First-principles data

LDA (VWN) run on RuRhAl2 (space group Fm-3m, no. 225) finished: electronic density of states near the Fermi level (within about 0.2 eV) = 0.302 states/eV per atom, mean magnitude of the group velocity on the Fermi surface = 7.811 10⁵ m/s